{"formula": "monoclinic Ca3BiP", "sg": "P2/m, No. 10", "xc": "r2SCAN+rVV10", "threshold photon energy ħω_ib for interband absorption [eV]": 1.19, "absorptance averaged over the solar spectrum in the opaque limit [%]": 66, "visible transmittance T_vis at a film thickness of 10 nm [%]": 39, "hyperbolic bandwidth [eV]": 0.00, "mean ε2 over 800–2500 nm (interband only, no Drude term)": 0.99}
{"formula": "OsSe2", "sg": "Pa-3", "xc": "r²SCAN", "threshold photon energy ħω_ib for interband absorption [eV]": 1.40, "absorptance averaged over the solar spectrum in the opaque limit [%]": 57, "visible transmittance T_vis at a film thickness of 10 nm [%]": 25, "mean ε2 over 800–2500 nm (interband only, no Drude term)": 0.86}
{"formula": "monoclinic rhodium silicide (RhSi)", "sg": "P21/c, No. 14", "xc": "r²SCAN", "threshold photon energy ħω_ib for interband absorption [eV]": 0.51, "absorptance averaged over the solar spectrum in the opaque limit [%]": 49, "visible transmittance T_vis at a film thickness of 10 nm [%]": 23, "hyperbolic bandwidth [eV]": 0.00, "mean ε2 over 800–2500 nm (interband only, no Drude term)": 18}